Task: estimate the PET-OMAD-S (machine-learned potential) result for ordered InAs0.2Sb0.8 (I-4m2, no. 119).
Answer: softest optical mode frequency at q = 0 (negative if unstable) 34.59 1/cm, isotropically averaged linear thermal expansion coefficient (TEC) at 300 K 1.974 ×10⁻⁶ K⁻¹, Grüneisen coefficient at a temperature of 300 K 0.215, isobaric heat capacity at 300 K 48.26 J/(mol K) and entropy at 298.15 K 88.32 J/(mol K)